Simulation summary

We ran r2SCAN+D3(BJ)-ATM on SnGe2SiTe8 in P-4 and found that its cell volume V (12 atoms) is 425.0 Å³.

When half-Heusler NiTiSi is calculated with r²SCAN, the cell volume (Z = 4) is 170.2 Å³.